Within LDA, Ca3MgCu2 (P4/mmm) is found to have a cell volume V of 141.1 Å³ and a number of atoms in the cell of 6. Within r2SCAN, Sc₂Ag₂Ga₃ (Cmcm, orthorhombic) is found to have a cell volume V of 521.9 Å³ and a number of formula units Z of 4. Within r2SCAN, USeF (P6̄m2, hexagonal) is found to have a cell volume V of 61.05 Å³ and a number of formula units Z of 1. Within PBE+D3(BJ), In2GaS4 (P3m1) is found to have a cell volume V (Z = 1) of 167.2 Å³. Mn₃IrPd₂ (P4/mmm, tetragonal) was studied in PBE, where its cell volume V equals 170.3 Å³ and its number of atoms in the cell equals 12. Within r2SCAN, CaFeOSe (Pnma, orthorhombic) is found to have a cell volume V of 300.5 Å³ and a number of formula units Z of 4. Within HSE06, TbP5 (P21/m) is found to have a cell volume V (12 atoms) of 243.8 Å³. ThCo3 (R-3m) was studied in r2SCAN, where its cell volume V (hexagonal axes, Z = 3) equals 204.1 Å³. Within r2SCAN, ordered Ge₀.₇₅Sn₀.₂₅ (Pmn2₁, orthorhombic) is found to have a cell volume V of 205.7 Å³, a number of atoms in the cell of 8 and a volume per atom of 25.71 Å³. Within PET-OMat-S (machine-learned potential), SrCaNCl (P-3m1) is found to have a cell volume V of 171.4 Å³ and a number of formula units Z of 2. Hf₂IrPtCu₂Al₂ (Fmm2, orthorhombic) was studied in PET-MAD-S 1.6 (machine-learned potential), where its cell volume V equals 998.1 Å³ and its number of atoms in the cell equals 64. Mg2Pd3Ga (P-3m1) was studied in r2SCAN, where its cell volume V equals 90.78 Å³, its number of atoms in the cell equals 6 and its volume per atom equals 15.13 Å³. rock-salt scandium nitride (Fm3̄m, cubic) was studied in LDA, where its cell volume V equals 86.45 Å³ and its number of atoms in the cell equals 8. face-centered cubic aluminum was studied in SevenNet-0 (machine-learned potential), where its cell volume V (4 atoms) equals 65.83 Å³ and its volume per atom equals 16.46 Å³. Within r2SCAN, Mg₄Rh₂PtAu (R3̄m, rhombohedral) is found to have a cell volume V (hexagonal axes) of 367.4 Å³ and a number of atoms in the cell of 24. Fe₂Ge (Pbcm, orthorhombic) was studied in r2SCAN, where its cell volume V (Z = 4) equals 146.4 Å³ and its volume per atom equals 12.20 Å³. Within LDA, ordered In₀.₅Sc₀.₂₅Al₀.₂₅N (Cm, monoclinic) is found to have a cell volume V of 216.9 Å³ and a number of atoms in the cell of 16. Within PBEsol, PdPt₂AgO₆ (Cmmm, orthorhombic) is found to have a cell volume V of 230.7 Å³, a number of atoms in the cell of 20 and a volume per atom of 11.54 Å³. Within r2SCAN+rVV10, ordered In₀.₆Ga₀.₄P₀.₆As₀.₄ (Imm2, orthorhombic) is found to have a cell volume V of 484.6 Å³, a number of atoms in the cell of 20 and a volume per atom of 24.23 Å³. Within r2SCAN, ReO2 (P42/mnm) is found to have a cell volume V of 64.86 Å³, a number of atoms in the cell of 6 and a volume per atom of 10.81 Å³. Within r2SCAN, ScZrRuRh (F4̄3m, cubic) is found to have a cell volume V of 271.0 Å³ and a number of atoms in the cell of 16. Within r2SCAN, Sr₃Mg₂P₄ (C2/m, monoclinic) is found to have a cell volume V (Z = 2) of 441.4 Å³. Within r2SCAN+D4, BeZn3S4 (P-43m) is found to have a cell volume V (Z = 1) of 143.9 Å³. Nb₂NiPtSi₄ (P4̄m2, tetragonal) was studied in r2SCAN, where its cell volume V (8 atoms) equals 115.7 Å³ and its volume per atom equals 14.46 Å³. Within r2SCAN+rVV10, Sn₂Nb₂O₅ (P1̄, triclinic) is found to have a cell volume V (72 atoms) of 1220 Å³. KB4CN3 (Cmcm) was studied in r2SCAN, where its cell volume V (Z = 4) equals 486.0 Å³. AgCuHgSnS₄ (I4̄, tetragonal) was studied in vdW-DF2, where its cell volume V equals 414.8 Å³ and its number of atoms in the cell equals 16. Within Stillinger-Weber (force field), zinc-blende ZnS (F4̄3m, cubic) is found to have a cell volume V (Z = 4) of 158.0 Å³ and a volume per atom of 19.75 Å³. Within r2SCAN+rVV10+SOC, CsK₃Zn₂Se₄ (Cm, monoclinic) is found to have a cell volume V of 609.7 Å³ and a number of formula units Z of 2. Within r2SCAN+rVV10, GeAl2ZrO6 (P-3m1) is found to have a cell volume V (10 atoms) of 112.7 Å³ and a volume per atom of 11.27 Å³. Ba₄Bi₂Cd₂O₁₀(O₂) (P1, triclinic) was studied in r2SCAN+rVV10, where its cell volume V equals 318.0 Å³ and its number of atoms in the cell equals 20. C₃H₂₀N₄S₁₀ (Fmm2, orthorhombic) was studied in HSE06+D3(BJ), where its cell volume V (Z = 4) equals 2012 Å³ and its volume per atom equals 13.59 Å³.